| Compound | Symmetry | Case | Functional | Remark | Result |
|---|---|---|---|---|---|
| BaZrP2O8 | P-3m1 | - | r²SCAN | - | energy above hull 7 meV/atom; cohesive energy 6.17 eV/atom; density 3.82 g/cm³ |
| hexagonal Ho(0001)/trigonal SrZn2P2(0001) interface | - | - | r2SCAN+rVV10 | this method failed a lab check: work of separation | work of separation 2.27 J/m² |
| Cu2RbI3 | Cmcm | - | HSE06 | - | calculated band gap 3.59 eV |
| cubic BN(110)/cubic RbH(110) interface, fit 4 | - | - | r2SCAN+rVV10 | - | work of separation 1.17 J/m²; shortest distance across 1.25 Å; interface dipole 4.53 eV |
| ordered Sb2Se0.5Te2.5 | Imm2 | - | HSE06 | - | calculated band gap 0.00 eV |
| BiCd4O10B3 | Cm | - | r²SCAN | has imaginary modes | most imaginary phonon frequency -46 cm-1; highest phonon frequency 1344 cm-1; highest longitudinal phonon frequency at gamma 1342 cm-1 |
| åkermanite-type CoBa2Ge2O7(101) surface | - | top layer O (out of GeO), then Ba, 2 O, Ge (out of GeO) and CoO, from the bulk band edges | r2SCAN+U | - | surface electron affinity 1.78 eV |
| Yb2NaF7 | Cmm2 | - | r²SCAN | - | electron density of states mass 24 m_e; effective density of conduction states at 300 K 2.9e+21 per cm³; distance to the next conduction band of its spin 0.00 eV; hole mass 16 m_e; hole density of states mass 12 m_e; effective density of valence states at 300 K 1e+21 per cm³ |
| YCs2F5 | P4/mmm | - | r²SCAN | - | volume 25.2 Å³ per atom |
| UIn2TlCl8 | P2/m | - | r2SCAN+rVV10 | - | magnetisation 0.031 T |
| Nb3Ta4Ti4 | C2/m | - | r²SCAN | - | electrons per atom (filled shells, Ti 3d) 2.8; band centre from the Fermi level (filled shells, Ti 3d) -1.26 eV; electrons per atom (filled shells, Ta 5d) 4.1; band centre from the Fermi level (filled shells, Ta 5d) -1.61 eV; electrons per atom (filled shells, Nb 4d) 4.5; band centre from the Fermi level (filled shells, Nb 4d) -1.56 eV |
| ordered Sn0.125Ge0.75Si0.125 | P3m1 | pressure: 1.5 GPa | PET-MAD-S 1.6 (machine-learned potential) | - | lowest optical phonon at the zone centre (negative if imaginary) 41.82 cm⁻¹ |
| Mo3W4V4(311) surface | C2/m | top layer Mo3W4V4, then Mo3W4V4 | r²SCAN | - | tensile surface stress averaged over directions 3.9 N/m |
| Pd2LaSrP2 | P-3m1 | - | r²SCAN | - | shear modulus 42.7 GPa; Young's modulus 111 GPa; Poisson ratio 0.30; density 6.43 g/cm³; hydrostatic bulk modulus 88.9 GPa; universal anisotropy index 0.31 |
| IrCoTi2Sb2 | Pm | - | r2SCAN + SOC | - | r2SCAN gap with the coupling 0.88 eV |
| Y2LaN3 | C2/m | - | HSE06 | - | calculated least direct gap 1.19 eV; calculated band gap with spin-orbit coupling 1.05 eV |
| AgPbSeF | P4/nmm | -1.5% biaxial strain in the (001) plane, other dimensions held | r²SCAN | - | calculated smallest direct gap 2.001 eV |
| Sr2LaTaO6 | R-3 | - | r²SCAN | - | onset of strong absorption (10 per μm) 4.938 eV; reflectance at 589 nm 12.51 %; refractive index at 589 nm 2.094; extinction coefficient at 589 nm 0.000; refractive index at 193 nm 2.304; extinction coefficient at 193 nm 1.151 |
| Ir2Ca3Si4 | C2/m | - | r²SCAN | - | colour CIELAB (L*) 71; colour CIELAB (a*) 0.00; colour CIELAB (b*) 3; colour CIELAB (C*) 3 |
| Sn8Ni3La4 | Pmm2 | - | r²SCAN | - | volume 24.9 Å³ per atom |
| CdScLaMg | F-43m | - | SevenNet-0 (machine-learned potential) | - | lowest optical phonon at the zone centre (negative if imaginary) 79.64 cm⁻¹ |
| Ca2RhNbO6 | P21/c | - | r²SCAN | - | field gradient Vzz (Nb) -1.64 ×10²¹ V/m²; field gradient's asymmetry (Nb) 0.04; quadrupole coupling size (Nb) 12.7 MHz; highest NQR line (Nb) 2.12 MHz |
| Ag2NiPdO4 | P2/m | - | r2SCAN+U | - | shear modulus 37.6 GPa; Young's modulus 104 GPa; Poisson ratio 0.38; density 7.41 g/cm³; hydrostatic bulk modulus 140 GPa; universal anisotropy index 5.0 |
| ZnNi2Ce2 | Immm | - | r²SCAN | - | density 8.24 g/cm³ |
| GaCuMg2Se4 | I-42m | - | r2SCAN+D3(BJ)-ATM | - | calculated widest gap near the Fermi level 1.431 eV; calculated gap between filled and empty levels 1.431 eV |
| zinc-blende gallium(III) arsenide | - | N-Cu pair (N_As–Cu_Ga) | HSE06 | another spin is within 0.1 eV | net spin moment (charge 0) 2 μB |
| monoclinic HfO2 | P21/c | interstitial Li | HSE06 | some electrons of Li_i(-1) may be the host's own; shallow levels aren't counted | lowest stable charge -1 e |
| OsRb2Br6 | I4/mmm | - | r2SCAN+rVV10 | - | Neel temperature 85 K; mean field temperature 111 K; Curie Weiss temperature -111 K; magnon bandwidth 29 meV; fastest magnon speed 22 km/s; slowest magnon speed 16 km/s |
| NdMnO3 | Pnma | - | r²SCAN | 4f moments left out | magnetic moment 0.80 μB per atom |
| Sn(AsO4)(OH)·H2O(001) surface | P-1 | - | r²SCAN | - | surface ionization energy 6.52 eV |
| WMg3O6 | R-3 | N-for-O substitution, Wyckoff position 18f (0.02, 0.19, 0.89) | r2SCAN with HSE06 band edges | further charges may be stable | emission width at 300 K (electron capture at charge 0) 0.79 eV |
| Ga4ZnPt3La2 | P-4m2 | - | r²SCAN | - | colour CIELAB (L*) 79; colour CIELAB (a*) -1; colour CIELAB (b*) 5; colour CIELAB (C*) 5 |